{"compound": "HfZr2Co2", "space_group": "P4/mbm", "method": "r2SCAN", "width of the energy range where the principal components of Re ε differ in sign [eV]": 0.00, "interband ε_2 averaged over 800–2500 nm": 50}
{"compound": "CaVO3", "system": "film, in (100) orientation,, about 8 Å thick, with Se for the outermost O", "method": "PBEsol", "remark": "doubtful", "electronic DOS in a window of about ±0.2 eV centered on the Fermi energy [states/eV per atom]": 0.305, "spin polarisation near the Fermi level [%]": -33.60}
{"compound": "Ca3Mn2O7", "space_group": "Cmcm", "method": "r2SCAN+U", "number of electrons in occupied 3d states per Mn atom": 4.8, "VBM-referenced center of mass of the occupied Mn 3d partial DOS [eV]": -3.88, "number of electrons in occupied 2p states per O atom": 5.1, "VBM-referenced center of mass of the occupied O 2p partial DOS [eV]": -2.11}
{"compound": "NaLiGe2Cl6", "space_group": "R3, No. 146", "method": "r2SCAN", "Voigt–Reuss–Hill shear modulus [GPa]": 4.77, "E_VRH [GPa]": 12.17, "elastic stiffness constant C11 [GPa]": 16.18, "elastic stiffness constant C12 [GPa]": 8.10, "elastic stiffness constant C13 [GPa]": 5.03}